Crystal; Space group; Functional; Remark; Calculated exciton binding energy Eb accounted for in the optical band gap [eV]
trigonal ZnLuLiN2; #156; the Wannier-Mott model (on r2SCAN's masses and permittivity); by the Wannier-Mott model; 0.04
CoPS; Pca21; the Wannier-Mott model (on r2SCAN's masses and permittivity); -; 0.03